Computed values

Crystal, Space group, System, Functional, Result
LaThRu6B4, #191, "-3% (10-10) biaxial strain, out-of-plane dimension fixed", DFT-r2SCAN, average distance from each atom to its closest neighbor 2.294 Å; minimum distance from Ru to its nearest neighbors 2.159 Å; largest Ru–ligand distance in the first coordination shell 2.169 Å
Hf2ZrC2N, #164, same cell size and shape as Hf2TaC2N, DFT-PBEsol, average distance from each atom to its closest neighbor 2.236 Å; mean bond length between the Zr site and its 6 nearest neighbours 2.294 Å
HfPt2Sn, #225, same cell size and shape as HfNi2Sn, DFT-r2SCAN, average distance from each atom to its closest neighbor 2.694 Å; mean bond length between the Pt site and its 8 nearest neighbours 2.694 Å
AgCuGeSe3, #8, "(010) surface plane, thickness t = 8.2 Å", DFT-PBE, average distance from each atom to its closest neighbor 2.407 Å; height difference between the highest and lowest nuclei in the film 7.102 Å; minimum interatomic distance 2.332 Å